First-principles data

tetragonal Nb5Ge3, at T = 600 K by r2SCAN meta-GGA => median heat-carrier MFP 13 nm, thermal-conductivity-weighted median phonon group velocity 2.9 km s⁻¹, median relaxation time of heat-carrying phonons 5.0 ps
AgCsPSe3 in P21/c, #14, at T = 300 K by r2SCAN+rVV10 => median heat-carrier MFP 6.9 nm, thermal-conductivity-weighted median phonon group velocity 1.1 km s⁻¹, median relaxation time of heat-carrying phonons 5.5 ps
ZnSr2SbP in P21/m, #11, at T = 600 K by r2SCAN+rVV10 => median heat-carrier MFP 9.3 nm, thermal-conductivity-weighted median phonon group velocity 1.9 km s⁻¹, median relaxation time of heat-carrying phonons 4.7 ps
ST12 germanium, at T = 300 K by r2SCAN meta-GGA => median heat-carrier MFP 380 nm, thermal-conductivity-weighted median phonon group velocity 2.7 km s⁻¹, median relaxation time of heat-carrying phonons 110 ps
CoSnB2O6 in R-3, #148, at T = 600 K by r2SCAN+U => median heat-carrier MFP 24 nm, thermal-conductivity-weighted median phonon group velocity 3.7 km s⁻¹, median relaxation time of heat-carrying phonons 5.6 ps
B3AsO6 in C2, #5, at T = 300 K by r2SCAN meta-GGA => median heat-carrier MFP 8.1 nm, thermal-conductivity-weighted median phonon group velocity 4.1 km s⁻¹, median relaxation time of heat-carrying phonons 2.3 ps
GaIrRuHf in F-43m, #216, at T = 300 K by r2SCAN meta-GGA => median heat-carrier MFP 27 nm, thermal-conductivity-weighted median phonon group velocity 2.1 km s⁻¹, median relaxation time of heat-carrying phonons 15 ps
Zr3HfO8 in P-1, #2, at T = 300 K by r2SCAN meta-GGA => median heat-carrier MFP 39 nm, thermal-conductivity-weighted median phonon group velocity 3.4 km s⁻¹, median relaxation time of heat-carrying phonons 10 ps
Ca3TeS2 in P-3m1, #164, at T = 600 K by r2SCAN+rVV10 => median heat-carrier MFP 11 nm, thermal-conductivity-weighted median phonon group velocity 2.4 km s⁻¹, median relaxation time of heat-carrying phonons 4.7 ps
SrAg2O4 in I41/a, at 300 K by r2SCAN meta-GGA => median heat-carrier MFP 76 nm, thermal-conductivity-weighted median phonon group velocity 2.7 km s⁻¹, median relaxation time of heat-carrying phonons 27 ps
CaSr2Ba3Te6 in C2/m, #12, at T = 300 K by r2SCAN+rVV10 => median heat-carrier MFP 31 nm, thermal-conductivity-weighted median phonon group velocity 1.6 km s⁻¹, median relaxation time of heat-carrying phonons 17 ps
Sb4Te3 in R-3m, #166, at T = 300 K by r2SCAN+rVV10 => median heat-carrier MFP 9.8 nm, thermal-conductivity-weighted median phonon group velocity 1.3 km s⁻¹, median relaxation time of heat-carrying phonons 8.1 ps
MoVAlO7 in Pnma, #62, at T = 600 K by r2SCAN meta-GGA => median heat-carrier MFP 2.5 nm, thermal-conductivity-weighted median phonon group velocity 3.1 km s⁻¹, median relaxation time of heat-carrying phonons 0.74 ps
VSe5 in Cmcm, #63, at T = 300 K by r2SCAN+rVV10 => median heat-carrier MFP 23 nm, thermal-conductivity-weighted median phonon group velocity 1.9 km s⁻¹, median relaxation time of heat-carrying phonons 11 ps
Mn2CrTaO6 in R3, at 300 K by r2SCAN+U => median heat-carrier MFP 80 nm, thermal-conductivity-weighted median phonon group velocity 3.4 km s⁻¹, median relaxation time of heat-carrying phonons 18 ps
VLiO2 in C2/m, #12, at T = 300 K by r2SCAN+U => median heat-carrier MFP 13 nm, thermal-conductivity-weighted median phonon group velocity 4.4 km s⁻¹, median relaxation time of heat-carrying phonons 2.9 ps